Simulation summary

Q: What does DFT (r2SCAN) give for NTaZr (space group No. 129)?
A: The unit cell volume (6 atoms) is 86.80 Å³.

Q: What does DFT (r2SCAN) give for CuRh₂V (space group No. 225)?
A: The cell volume V (Z = 4) is 207.4 Å³.

Q: What does r2SCAN+U+rVV10 give for Br₇Cs₂KMn₂ (space group No. 139)?
A: The unit cell volume is 796.8 Å³ and the number of formula units Z is 2.

Q: What does rev-vdW-DF2 give for Pb₈S₂Se₅Te (space group No. 6)?
A: The unit cell volume is 468.3 Å³, the number of formula units Z is 1 and the volume per atom is 29.27 Å³.

Q: What does DFT (PBEsol) give for BiCSc₃ (space group No. 166)?
A: The unit cell volume (hexagonal axes) is 276.3 Å³ and the number of formula units Z is 3.

Q: What does DFT (PBE) give for Cd₃Pt₃SbSn (space group No. 6)?
A: The unit cell volume (8 atoms) is 171.0 Å³.

Q: What does MACE-MPA-0 (machine-learned potential) give for Fe₅In (space group No. 65)?
A: The cell volume V is 159.7 Å³ and the number of atoms in the cell is 12.

Task: estimate the PET-OMat-S+D3(BJ) (machine-learned potential) result for β-Ge₃N₄.
Answer: unit cell volume 174.9 Å³ and number of atoms in the cell 14

Task: estimate the DFT (r2SCAN) result for AsGe₃P₃Sb₂Zn₃ (space group No. 8).
Answer: conventional cell volume (Z = 2) 557.0 Å³

Q: What does DFT (r2SCAN) give for CCaMo₂Si₂ (space group No. 123)?
A: The cell volume (6 atoms) is 95.22 Å³ and the volume per atom is 15.87 Å³.

Q: What does r2SCAN+D4 give for AgCuI2 (space group P-4m2)?
A: The conventional cell volume (12 atoms) is 367.7 Å³.

Task: estimate the DFT (PBEsol) result for Nb10Ge7 (space group P-31m).
Answer: unit-cell volume 278.7 Å³ and number of formula units Z 1

Task: estimate the DFT (r2SCAN) result for NbO₄Y (space group No. 141).
Answer: cell volume (Z = 4) 349.7 Å³

Task: estimate the r2SCAN+rVV10 result for CdCl₆RbSc (space group No. 163).
Answer: cell volume V 542.9 Å³, number of atoms in the cell 18 and volume per atom 30.16 Å³

Q: What does HSEsol+SOC give for N₂RuTa (space group No. 150)?
A: The volume of the conventional unit cell (12 atoms) is 128.3 Å³.

Task: estimate the DFT (r2SCAN) result for FeGa2Se4 (space group I-4).
Answer: unit-cell volume 342.3 Å³, number of formula units Z 2 and volume per atom 24.45 Å³

Q: What does PET-MAD-S 1.6 (machine-learned potential) give for In₂TaTi₃ (space group No. 123)?
A: The cell volume V (Z = 1) is 111.4 Å³ and the volume per atom is 18.57 Å³.

Q: What does DFT (r2SCAN) give for MgPtTiZn (space group No. 216)?
A: The unit cell volume (Z = 4) is 242.4 Å³ and the volume per atom is 15.15 Å³.

Task: estimate the DFT (r2SCAN) result for KPSr (space group No. 62).
Answer: cell volume V (Z = 4) 383.0 Å³

Q: What does hybrid DFT (HSE06) give for MnGaAl2Sb3Se (space group R3m)?
A: The volume of the unit cell (hexagonal axes) is 685.9 Å³, the number of atoms in the cell is 24 and the volume per atom is 28.58 Å³.

Q: What does DFT (r2SCAN) give for MgZn3Se4 (space group P-43m)?
A: The cell volume (8 atoms) is 188.9 Å³.

Task: estimate the DFT (r2SCAN) result for Al₂LiRu (space group No. 123).
Answer: cell volume V (Z = 1) 55.76 Å³ and volume per atom 13.94 Å³

Task: estimate the optB86b-vdW result for RuCu3Al4 (space group P4/mmm).
Answer: unit-cell volume 106.0 Å³ and number of formula units Z 1

Task: estimate the HSE06+D3(BJ) result for C₁₈H₁₀S₄ (space group No. 2).
Answer: unit cell volume 378.7 Å³, number of formula units Z 1 and volume per atom 11.83 Å³

Task: estimate the DFT (LDA) result for AlGeO₆Si (space group No. 3).
Answer: volume of the unit cell 142.1 Å³ and number of formula units Z 1

Q: What does DFT (LDA) give for BiClO₂Sr (space group No. 63)?
A: The volume of the conventional unit cell is 372.5 Å³ and the number of atoms in the cell is 20.

Task: estimate the DFT (LDA) result for Ge₂SbScTe₅ (space group No. 156).
Answer: unit cell volume 250.4 Å³, number of formula units Z 1 and volume per atom 27.82 Å³

Q: What does DFT (PBEsol) give for CdInLa (space group No. 186)?
A: The volume of the conventional unit cell is 160.8 Å³ and the number of atoms in the cell is 6.

Q: What does DFT (PBEsol) give for I₆MnRb₂ (space group No. 225)?
A: The unit cell volume is 1354 Å³ and the number of formula units Z is 4.

Task: estimate the r2SCAN+rVV10 result for AlCd₂In₃O₈ (space group No. 166).
Answer: volume of the unit cell (hexagonal axes) 540.6 Å³ and number of formula units Z 3

Task: estimate the DFT (LDA) result for AlAs₆Ga₃In₂ (space group No. 5).
Answer: volume of the conventional unit cell (24 atoms) 573.5 Å³

Task: estimate the MACE-MPA-0 (machine-learned potential) result for PtSi₄Ta₃ (space group No. 6) (remark: doubtful: it relaxed to a cell whose proportions differ from the given one's by over 8%).
Answer: unit cell volume 122.4 Å³, number of atoms in the cell 8 and volume per atom 15.30 Å³